* Cu6Ga (space group #148): DFT (r2SCAN) interband ε2 (0.5 eV) 77, interband ε2 (0.75 eV) 28, interband ε2 (1 eV) 17, interband ε2 (1.25 eV) 11, interband ε2 (1.5 eV) 6.7, interband ε2 (2 eV) 5.6
* Cu3PTe4 (space group #31): r²SCAN+rVV10 plasma frequency 0.91 eV, rms Fermi velocity 2.65 ×10⁵ m/s, resistivity times mean free path 167 ×10⁻¹⁶ Ω m², lowest plasma frequency 0.78 eV, highest plasma frequency 1.07 eV, resistivity times mean free path along best axis 123 ×10⁻¹⁶ Ω m²
* Zr2CoAu (space group Amm2): r²SCAN with spin–orbit coupling orbital moments (spins along b, Co) 0.045 μB, orbital moments (spins along a, Co) 0.049 μB
* HgB2Se2 (space group #166): HSE06+D3 volume 18 Å³ per atom
* Ta7(P2O7)8 (space group #2): hybrid DFT (HSE06) sizes of the largest moments within atomic spheres (Ta) 0.41 μB
* Na4IrO5 (space group #79): DFT (r2SCAN) energy above hull 75 meV/atom, cohesive energy 3.96 eV/atom, density 4.93 g/cm³, formation energy with spin-orbit coupling -1.404 eV/atom
* Sr2CaCl6 (space group #136): r²SCAN+rVV10 electron mass (in the ab plane) 0.54 m_e, electron mass (along c) 0.41 m_e
* Ta4VRu3 (space group #123): DFT (r2SCAN) elastic constant (C11) 386 GPa, elastic constant (C12) 211 GPa, elastic constant (C13) 184 GPa, elastic constant (C33) 406 GPa, elastic constant (C44) 87.3 GPa, elastic constant (C66) 125 GPa
* ordered Pd4Sn0.5Ge0.5 (space group #12): PBEsol+DMFT largest lasting moment of a d shell in the paramagnet 0.021 μB, largest instantaneous moment of a d shell 0.684 μB, mass enhancement of the quasiparticles 1.040
* BiLu0.25In0.75O3–KNbO3 heterointerface, pseudomorphic on KNbO3(001): a dielectric-dependent hybrid with spin–orbit coupling hole barrier from the first layer into the second 0.884 eV, calculated first layer's gap 3.603 eV, calculated second layer's gap 2.889 eV
* V4O5F7 (space group #4): hybrid DFT (HSE06) calculated band gap 2.8 eV
* Ga2SiF6 (space group #58): DFT (r2SCAN) bulk over shear modulus 2.39, longitudinal sound speed 2.67 km/s, transverse sound speed 1.38 km/s, mean sound speed 1.55 km/s, Debye temperature 179 K, minimum lattice thermal conductivity 0.46 W/(m K)
* LuPt2Ge2 (space group I4/mmm): DFT (PBEsol) density of states within about 0.4 eV of the Fermi level 0.514 states/eV per atom, highest zone-centre vibration of the computed cell 294.8 cm⁻¹
* C18H18Br2N2O2 (space group P-1): r²SCAN+rVV10 nearest neighbours (H–N) 1.02 Å, nearest neighbours (C–H) 1.08 Å, nearest neighbours (C–O) 1.23 Å, nearest neighbours (C–C) 1.39 Å, nearest neighbours (C–Br) 1.90 Å
* gallium nitride (GaN), iron-gallium pair (Fe_Ga–Ga_i): hybrid DFT (HSE06) (remark: Fe_Ga–Ga_i(+2) has rearranged away from the named sites; Fe_Ga–Ga_i(+1) has rearranged away from the named sites) transition level above valence band (+2/+1) 1.80 eV, transition level below conduction band (+2/+1) 1.40 eV
* Ti2WGe6 (space group C222): DFT (r2SCAN) elastic constant (C11) 287 GPa, elastic constant (C12) 57.9 GPa, elastic constant (C13) 67.3 GPa, elastic constant (C22) 287 GPa, elastic constant (C23) 62.4 GPa, elastic constant (C33) 375 GPa